DFT results

Task: estimate the TM result for LaTiNbO6 [P-31c] (remark: doubtful).
Answer: directional harmonic mean hole mass ⟨1/mh*⟩⁻¹ 0.956 m₀

Q: What does r2SCAN meta-GGA give for LaRhPdSbAs [P4/nmm]?
A: The mean Bader atomic volume of lanthanum is 22.0 Å^3, the mean Bader atomic volume of rhodium is 20.6 Å^3, the mean Bader atomic volume of palladium is 19.0 Å^3, the mean Bader atomic volume of antimony is 21.6 Å^3 and the mean Bader atomic volume of arsenic is 20.3 Å^3.

Task: estimate the r2SCAN meta-GGA result for Ba2Co4Si5 [Cmcm].
Answer: mean Bader atomic volume of barium 22.4 Å^3, mean Bader atomic volume of cobalt 14.0 Å^3 and mean Bader atomic volume of silicon 16.4 Å^3

Task: estimate the r2SCAN meta-GGA result for NaRhGeO4 [Imma].
Answer: density-of-states mass of conduction electrons 0.84 m₀, Nc at 300 K 1.9e+19 cm⁻³, ΔE to next CB 0.51 eV, hole mass 3.7 m₀, density of states effective mass of holes 13 m₀ and effective density of states in the valence band at 300 K 1.2e+21 cm⁻³